Formula  Symmetry  Method  Result
AlF3  Fd-3m  DFT-r2SCAN  unit cell volume 892.8 Å³; number of atoms in the cell 64; volume per atom 13.95 Å³
CsRbHfI6  F-43m  PET-OMat-S (machine-learned potential)  unit cell volume 1696 Å³; number of formula units Z 4
Sn3Bi2  Pn-3m  DFT-PBE  unit cell volume 392.5 Å³; number of atoms in the cell 10; volume per atom 39.25 Å³
HgSnSe  P3m1, trigonal  r²SCAN+SOC  conventional cell volume 84.48 Å³; number of atoms in the cell 3
Mo2WRu4Co  C2/m, monoclinic  PET-MAD-S 1.6 (machine-learned potential)  conventional cell volume (16 atoms) 223.8 Å³
Sr2ZrPt3Sb4  P-4m2, tetragonal  DFT-PBEsol  volume of the conventional unit cell 238.1 Å³; number of atoms in the cell 10; volume per atom 23.81 Å³
Mg4HfN4  Cmcm, orthorhombic  DFT-r2SCAN  volume of the conventional unit cell (36 atoms) 463.3 Å³
calcium hafnate (CaHfO3)  Cmcm, orthorhombic  mBEEF  cell volume (Z = 4) 249.5 Å³
V2SiMoC4  P3m1, trigonal  SCAN  cell volume V (8 atoms) 91.38 Å³
BaZrAg2Sb4  P4mm, tetragonal  PET-OMAD-S (machine-learned potential)  volume of the unit cell (Z = 1) 202.1 Å³; volume per atom 25.26 Å³
Ag5CuIn2  Pmm2  DFT-PBE  cell volume 146.0 Å³; number of formula units Z 1
Cs2Ge2BrCl5  Cm, monoclinic  DFT-r2SCAN  unit-cell volume 636.9 Å³; number of formula units Z 2
YHS  P6_3/mmc, hexagonal  DFT-PBE  cell volume V 91.14 Å³; number of atoms in the cell 6
NaBiS2  R-3m  BEEF-vdW  unit cell volume (hexagonal axes, 12 atoms) 294.3 Å³
MgScGaSnN4  Pm, monoclinic  DFT-PBE  unit cell volume 110.1 Å³; number of atoms in the cell 8; volume per atom 13.77 Å³
Zr2VN  P63/mmc  DFT-PBEsol  conventional cell volume 123.9 Å³; number of atoms in the cell 8; volume per atom 15.49 Å³